At the LDA level, FeCu<sub>3</sub>Ni<sub>3</sub> [I4mm] shows a unit cell volume (Z = 2) of 146.1 Å³.
At the PBEsol level, RuMn [P4/mmm] shows a unit cell volume of 24.44 Å³ and a number of formula units Z of 1.